Simulation summary

| compound | space group | functional | electronic band gap at 300 K from the r2SCAN meta-GGA [eV] |
|---|---|---|---|
| Al₁₁O₁₅N | P1 | r²SCAN | 4.00 |